{"formula": "Sc3GaCN", "sg": "P-3m1", "xc": "r2SCAN", "width of the hyperbolic frequency range [eV]": 0.00, "⟨ε2^inter⟩ (800–2500 nm)": 20}
{"formula": "BaRhZn2", "sg": "R3m", "xc": "r2SCAN", "width of the hyperbolic frequency range [eV]": 0.00, "⟨ε2^inter⟩ (800–2500 nm)": 33}